First-principles data

When rhombohedral Pt2RbS3 (#166) is calculated with PET-OMat-S+D3(BJ) (machine-learned potential), the unit cell volume (hexagonal axes, 36 atoms) is 849.4 Å³.
We ran LDA on orthorhombic GeSnO2 (#36) and found that its unit cell volume is 242.5 Å³ and its number of atoms in the cell is 16.
We ran LDA on orthorhombic ZnNiO4 (#38) and found that its unit cell volume (12 atoms) is 106.6 Å³ and its volume per atom is 8.883 Å³.
When CoAl4Cu3 (P3m1) is calculated with EAM (force field) (remark: doubtful: it relaxed to a cell whose proportions differ from the given one's by over 8%), the unit cell volume (Z = 1) is 113.4 Å³ and the volume per atom is 14.18 Å³.
We ran PBEsol on hexagonal SnFeU (#189) (remark: doubtful) and found that its unit cell volume is 165.0 Å³ and its number of formula units Z is 3.
When tetragonal TiSnO3 is calculated with PBEsol, the unit cell volume is 64.78 Å³ and the number of atoms in the cell is 5.
When hexagonal titanium(IV) oxide (#180) is calculated with PBEsol, the unit cell volume is 177.4 Å³, the number of atoms in the cell is 9 and the volume per atom is 19.71 Å³.
We ran HSE06 on orthorhombic SnHfS4 (#30) and found that its unit cell volume (Z = 2) is 263.1 Å³.